r2SCAN gives tetragonal AgIrBaGe in No. 129 a formation energy relative to the convex hull of 63 meV atom⁻¹, a cohesive energy Ec of 4.46 eV atom⁻¹, a DOS at the Fermi level of 0.42 per eV per atom, a bare Sommerfeld coefficient of 3.96 mJ/(mol K²), a volumetric mass density of 8.51 g/cc and a formation energy with SOC of -0.471 eV atom⁻¹.
r2SCAN predicts that hexagonal SnNi6Co in No. 187 has a formation energy relative to the convex hull of 85 meV atom⁻¹, a cohesive energy Ec of 4.48 eV atom⁻¹, a DOS at the Fermi level of 1.08 per eV per atom, a bare Sommerfeld coefficient of 20.32 mJ/(mol K²), a volumetric mass density of 9.45 g/cc and a formation energy with SOC of 0.011 eV atom⁻¹.
PBEsol+DMFT predicts that V3Se2 in I4/mmm has a Sommerfeld parameter γ of 11.240 mJ/(mol K²).
r²SCAN+rVV10 gives a-Si0.89B0.11O1.67N0.19 (remark: a learned potential made the glass; the cells have voids) a vibrational entropy at 300 K of 1.59 k_B per atom and an E_ZPE of 108 meV atom⁻¹.
r²SCAN+rVV10 gives orthorhombic CuCaSrSb2 in No. 36 a formation energy relative to the convex hull of 87 meV atom⁻¹, a cohesive energy Ec of 3.63 eV atom⁻¹, a DOS at the Fermi level of 0.53 per eV per atom, a bare Sommerfeld coefficient of 6.30 mJ/(mol K²), a volumetric mass density of 5.13 g/cc and a formation energy with SOC of -0.856 eV atom⁻¹.
r2SCAN gives Cu4Al with 1 of 4 Al atoms replaced by Bi (remark: it fails the test of stability) an excess volume relative to the pure elements of -3.30 %, a heat of formation of -0.0027 eV/atom and an energy above competing phases of 0.1184 eV/atom.
PET-OMAD-S (machine-learned potential) gives chalcopyrite MgGeAs2 a mean coefficient of linear thermal expansion at T = 300 K of 5.977 ppm/°C, a thermodynamic Grüneisen parameter γth at 300 K of 0.627, an isobaric heat capacity Cp at T = 300 K of 92.72 J/(mol K) and an entropy at 298.15 K of 133.92 J/(mol K).
PBEsol+DMFT predicts that α-Ti in No. 194 (-2.4% uniaxial strain along [1-100]) has a Sommerfeld parameter γ of 2.827 mJ/(mol K²). When unstrained Ti (hex, P63/mmc) is measured, the Sommerfeld coefficient is 3.5 mJ/(mol K²).
r2SCAN gives orthorhombic IrRh2Fe in No. 65 a formation energy relative to the convex hull of 11 meV atom⁻¹, a cohesive energy Ec of 5.79 eV atom⁻¹, a DOS at the Fermi level of 0.87 per eV per atom, a bare Sommerfeld coefficient of 8.16 mJ/(mol K²), a volumetric mass density of 13.87 g/cc and a formation energy with SOC of -0.126 eV atom⁻¹.
PBEsol+DMFT predicts that Mo2NiPt in Pmm2 (at 2 GPa) has a Sommerfeld parameter γ of 9.456 mJ/(mol K²).
r2SCAN predicts that rhombohedral Mg9LaSr2 in No. 166 has a formation energy relative to the convex hull of 30 meV atom⁻¹, a cohesive energy Ec of 1.99 eV atom⁻¹, a DOS at the Fermi level of 0.67 per eV per atom, a bare Sommerfeld coefficient of 19.1 mJ/(mol K²) and a volumetric mass density of 2.56 g/cc.
PET-OMAD-S (machine-learned potential) predicts that A15 PdTi3 has a lowest zone-center optical phonon frequency (negative if imaginary) of 132.4 cm^-1, a mean coefficient of linear thermal expansion at T = 300 K of 10.67 ppm/°C, a thermodynamic Grüneisen parameter γth at 300 K of 1.692, an isobaric heat capacity Cp at T = 300 K of 95.52 J/(mol K) and an entropy at 298.15 K of 127.20 J/(mol K).
r2SCAN predicts that Ti3O3N2 in Cmcm has a heat capacity Cv at 50 K of 11.2 J/(mol K), a heat capacity Cv at 100 K of 46.4 J/(mol K), a heat capacity Cv at 200 K of 108.0 J/(mol K), a heat capacity Cv at 298 K of 143.2 J/(mol K), a heat capacity Cv at 600 K of 181.6 J/(mol K) and a heat capacity Cv at 1000 K of 192.8 J/(mol K).
r2SCAN predicts that orthorhombic ZnBiCa2O5 in No. 36 has a heat capacity Cv at 50 K of 34.2 J/(mol K), a heat capacity Cv at 100 K of 90.0 J/(mol K), a heat capacity Cv at 200 K of 161.1 J/(mol K), a heat capacity Cv at 298 K of 190.8 J/(mol K), a heat capacity Cv at 600 K of 215.1 J/(mol K) and a heat capacity Cv at 1000 K of 221.4 J/(mol K).
r2SCAN predicts that orthorhombic CuTlSbS3 in No. 63 has a formation energy relative to the convex hull of 85 meV atom⁻¹, a cohesive energy Ec of 3.19 eV atom⁻¹, a DOS at the Fermi level of 0.51 per eV per atom, a bare Sommerfeld coefficient of 7.20 mJ/(mol K²), a volumetric mass density of 5.98 g/cc and a formation energy with SOC of -0.263 eV atom⁻¹.
PBEsol+DMFT gives tetragonal Pb4Fe in No. 124 a Sommerfeld parameter γ of 67.45 mJ/(mol K²).